silver selenogallate (AgGaSe2) (space group P-4m2)
functional: DFT-PBEsol
cell volume V (4 atoms): 97.25 Å³
volume per atom: 24.31 Å³

KCeP4O12 (space group P21)
functional: r2SCAN+U
cell volume V (Z = 2): 503.6 Å³